First-principles data

BeTe (beryllium telluride) (F-43m), tellurium interstitial (Te_{i}) by r2SCAN with HSE06 band edges → number of unpaired electrons in the +2 charge state 0.00, number of unpaired electrons in the +1 charge state 1, number of unpaired electrons in the 0 charge state 0.00
Ca3ScSe4 (P4/mmm) by DFT (r2SCAN) → electric field gradient V_zz at Sc -1.69 ×10²¹ V/m², asymmetry parameter η of the Sc EFG tensor 0.00, Sc quadrupolar coupling constant C_Q (absolute value) 9.00 MHz, highest ν_NQR(Sc) 1.93 MHz
YSc2P3 (Immm) by DFT (r2SCAN) → incompressibility 97 GPa
Ba4CdRu3O12 (C2/m) by hybrid DFT (HSE06) → calculated energy gap 1.75 eV
Zr5Co2Bi (I4/mcm) by DFT (r2SCAN) → density 7.90 g/cm³
InAs0.6875Sb0.3125/In0.375Ga0.625As0.0625Sb0.9375 on InAs0.6875Sb0.3125(001) by HSE06 + spin-orbit coupling → conduction band offset E_c(In0.375Ga0.625As0.0625Sb0.9375) − E_c(InAs0.6875Sb0.3125) 0.545 eV, valence band offset E_v(InAs0.6875Sb0.3125) − E_v(In0.375Ga0.625As0.0625Sb0.9375) -0.310 eV
BaO(100) deposited on SnO2(100) by r2SCAN+rVV10 → work of separation 0.645 J/m^2, closest atomic contact across the interface 2.86 angstrom, interfacial dipole -2.53 eV
CaPdP (P-6m2) by DFT (r2SCAN) → unscreened intraband plasma energy 5.12 eV, smallest eigenvalue of the unscreened plasma frequency tensor 0.69 eV, lowest plasmon excitation energy 3.66 eV, width of the transparent region above the plasmon frequency 0.00 eV, solar absorptance of an opaque sample 47 %
La8Au2In (C2/m) by DFT (r2SCAN) → D(E_F) with spin-orbit interaction 1.05 per eV per atom
C10H22O2Sn (P-1) by r2SCAN+rVV10 shifted to the HSE06 gap → n_∞ 1.66, electronic dielectric constant 2.75, 589 nm refractive index 1.68, long-wavelength birefringence 0.032, birefringence at a wavelength of 589 nm 0.038, V-number 35
La2(CN2)NCl (Cmmm) by DFT (r2SCAN) → La 5d PDOS per atom integrated over occupied states 1.5, VBM-referenced center of mass of the occupied La 5d partial DOS -3.00 eV, La 4f PDOS per atom integrated over occupied states 0.2, VBM-referenced center of mass of the occupied La 4f partial DOS -1.75 eV, C 2p PDOS per atom integrated over occupied states 1.9, VBM-referenced center of mass of the occupied C 2p partial DOS -5.82 eV
Cs3Hg2F9 (P-3m1) by DFT (r2SCAN) → Cs 5p PDOS per atom integrated over occupied states 6.0, VBM-referenced center of mass of the occupied Cs 5p partial DOS -5.26 eV, Hg 5d PDOS per atom integrated over occupied states 9.6, VBM-referenced center of mass of the occupied Hg 5d partial DOS -5.19 eV, F 2p PDOS per atom integrated over occupied states 5.7, VBM-referenced center of mass of the occupied F 2p partial DOS -2.24 eV
Hf2PdGe2 (C2/m) by hybrid DFT (HSE06) → calculated energy gap 0.00 eV
K3AgCo2Br8 (P-3m1) by hybrid DFT (HSE06) → calculated lowest direct bandgap 3.49 eV
Sc5Co4Fe (P4/mmm) by DFT (LDA) → DOS near E_F (about ±0.2 eV) 0.801 states/eV per atom, spin polarization ratio near the Fermi energy -26.97 %, largest on-site spin moment 1.839 Bohr magnetons
Hg2Mn2O7 (Fd-3m), (211) surface by DFT (r2SCAN) → surface energy σ 0.59 J/m^2